{"compound": "TiNiCuAl intermetallic", "space_group": "F-43m", "system": "(001) in-plane biaxial strain of +1%, no out-of-plane cell relaxation", "method": "LDA", "theoretical band gap [eV]": 0.00}
{"compound": "C10H9BrCuNS", "space_group": "P-1", "method": "r2SCAN+rVV10", "electrons per atom (filled shells, C 2p)": 2.8, "band centre from the valence band top (filled shells, C 2p) [eV]": -5.68, "electrons per atom (filled shells, S 3p)": 3.8, "band centre from the valence band top (filled shells, S 3p) [eV]": -4.66, "electrons per atom (filled shells, Br 4p)": 5.6, "band centre from the valence band top (filled shells, Br 4p) [eV]": -2.90}